Computed values

Formula & Symmetry & Method & Remark & Undoped Seebeck coefficient (c, 300 K) [μV/K] & Undoped Seebeck coefficient (c, 600 K) [μV/K] & Undoped Seebeck coefficient (c, 900 K) [μV/K] \\
\hline
Ge2TeSe & Pmc21 & r2SCAN+SOC & The undoped crystal's own electrons and holes change the coefficient by 10 μV/K or more up to 10¹⁹ per cm³ at 600 K and up to 10²⁰ at 900 K, and the second set's often at heavier doping and lower temperature too. Those values hang on the gap, and on giving electrons and holes the same relaxation time. r2SCAN usually makes a gap too narrow. HSE06 gives these bands a gap of 0.36 eV & 155 & -21 & -59 \\